DFT results

Q: What does DFT-r2SCAN give for Y2Cu3In in Fmmm?
A: The Cu–Cu nearest-neighbor distance is 2.45 angstrom, the shortest Cu–In bond length is 2.60 angstrom, the shortest Y–Cu bond length is 3.00 angstrom and the shortest Y–In bond length is 3.13 angstrom.

Q: What does DFT-r2SCAN give for Ta4InAlC2 in P-6m2, No. 187?
A: The shortest Ta–C bond length is 2.18 angstrom, the shortest Ta–Al bond length is 2.85 angstrom and the shortest Ta–In bond length is 3.02 angstrom.

Q: What does r2SCAN+rVV10 give for PtO2 in R-3m?
A: The shortest Pt–O bond length is 2.03 angstrom.

Q: What does r2SCAN+U give for AgV2(P2O7)2 in P-1, No. 2?
A: The shortest P–O bond length is 1.50 angstrom, the shortest V–O bond length is 1.85 angstrom and the shortest Ag–O bond length is 2.30 angstrom.

Task: estimate the DFT-r2SCAN result for Ca4Pt2Ag in R-3m, No. 166.
Answer: shortest Ca–Pt bond length 3.00 angstrom and shortest Ca–Ag bond length 3.08 angstrom

Task: estimate the DFT-r2SCAN result for Fe2NbSn in Fm-3m.
Answer: shortest Fe–Nb bond length 2.69 angstrom and shortest Fe–Sn bond length 2.69 angstrom

Task: estimate the DFT-r2SCAN result for CaRu6As4 in P-6m2, No. 187.
Answer: shortest Ru–As bond length 2.43 angstrom and shortest Ca–As bond length 3.00 angstrom

Task: estimate the DFT-r2SCAN result for Sc4MgZnAl2 in R-3m, No. 166.
Answer: shortest Sc–Zn bond length 2.83 angstrom, shortest Sc–Al bond length 2.89 angstrom and shortest Sc–Mg bond length 3.00 angstrom

Task: estimate the DFT-r2SCAN result for BaPd2P2 in P4/mmm, No. 123.
Answer: P–P nearest-neighbor distance 2.37 angstrom, shortest Pd–P bond length 2.44 angstrom and shortest Ba–P bond length 3.46 angstrom

Task: estimate the r2SCAN+U result for Ba2Co(BO3)2 in C2/m.
Answer: shortest B–O bond length 1.38 angstrom, shortest Co–O bond length 2.10 angstrom and shortest Ba–O bond length 2.73 angstrom

Q: What does DFT-r2SCAN give for α-BaCu4S3?
A: The shortest Cu–S bond length is 2.19 angstrom and the shortest Ba–S bond length is 3.15 angstrom.

Q: What does r2SCAN+rVV10 give for Fr2Li2P2S6 in C2/m, No. 12?
A: The shortest P–S bond length is 2.03 angstrom, the shortest Li–S bond length is 2.44 angstrom and the shortest Fr–S bond length is 3.60 angstrom.

Q: What does DFT-r2SCAN give for Sr2PbHfO6 in P2_1/c, No. 14?
A: The shortest Hf–O bond length is 2.08 angstrom, the shortest Pb–O bond length is 2.17 angstrom and the shortest Sr–O bond length is 2.51 angstrom.

Task: estimate the DFT-r2SCAN result for Mo3Cr3B4 in Amm2.
Answer: B–B nearest-neighbor distance 1.81 angstrom, shortest Cr–B bond length 2.25 angstrom and shortest Mo–B bond length 2.31 angstrom

Task: estimate the r2SCAN+rVV10 result for C8H12Cd2O11 in P-1, No. 2.
Answer: shortest H–O bond length 0.97 angstrom, shortest H–C bond length 1.09 angstrom, shortest C–O bond length 1.25 angstrom and shortest Cd–O bond length 2.20 angstrom

Q: What does DFT-r2SCAN give for Bi2SnF8 in C2/m, No. 12?
A: The shortest Bi–F bond length is 2.32 angstrom and the shortest Sn–F bond length is 2.50 angstrom.

Q: What does DFT-r2SCAN give for Sr3Ce3NpN8 in R-3m, No. 166?
A: The shortest Np–N bond length is 2.17 angstrom, the shortest Ce–N bond length is 2.41 angstrom and the shortest Sr–N bond length is 2.71 angstrom.

Task: estimate the DFT-r2SCAN result for La2NiRh4P3 in P-4m2, No. 115.
Answer: shortest Rh–P bond length 2.35 angstrom, shortest Ni–Rh bond length 2.40 angstrom and shortest La–Ni bond length 3.14 angstrom

Task: estimate the DFT-r2SCAN result for CaSi2B2O8 in P-1, No. 2.
Answer: shortest B–O bond length 1.41 angstrom, shortest Si–O bond length 1.66 angstrom and shortest Ca–O bond length 2.39 angstrom

Task: estimate the DFT-r2SCAN result for SrEu2UO6 in P2_1/c, No. 14.
Answer: shortest U–O bond length 2.11 angstrom, shortest Eu–O bond length 2.37 angstrom and shortest Sr–O bond length 2.42 angstrom

Q: What does DFT-r2SCAN give for Ba12Sr3In in P4/mmm, No. 123?
A: The Ba–Ba nearest-neighbor distance is 3.97 angstrom, the shortest Ba–In bond length is 3.97 angstrom and the shortest Ba–Sr bond length is 4.23 angstrom.

Task: estimate the DFT-r2SCAN result for Ni4Rh3Ir4 in Immm, No. 71.
Answer: shortest Rh–Ir bond length 2.58 angstrom and shortest Ni–Ir bond length 2.60 angstrom

Q: What does DFT-r2SCAN give for NdMg2Pd9 in P4/mmm, No. 123?
A: The shortest Mg–Pd bond length is 2.75 angstrom, the Pd–Pd nearest-neighbor distance is 2.76 angstrom and the shortest Nd–Pd bond length is 2.88 angstrom.

Task: estimate the r2SCAN+U result for LiNiOF2 in P2_1/c, No. 14.
Answer: O–O nearest-neighbor distance 1.51 angstrom, shortest Li–F bond length 1.82 angstrom and shortest Ni–F bond length 1.98 angstrom